Simulation summary

La$_2$RhPd$_3$Sn$_4$ [P-4m2] | r2SCAN meta-GGA | interband part of Im ε(ω) at a photon energy of 0.5 eV: 82 | interband part of Im ε(ω) at a photon energy of 0.75 eV: 36 | interband part of Im ε(ω) at a photon energy of 1 eV: 23 | interband part of Im ε(ω) at a photon energy of 1.25 eV: 18 | interband part of Im ε(ω) at a photon energy of 1.5 eV: 20 | interband part of Im ε(ω) at a photon energy of 2 eV: 14